Calculated properties

formula; space group; method; rms displacement along one axis at 298 K (V) [Å]; rms displacement along one axis at 298 K (O) [Å]
orthorhombic VO (vanadium monoxide); Pmmn; r2SCAN+U; 0.059; 0.067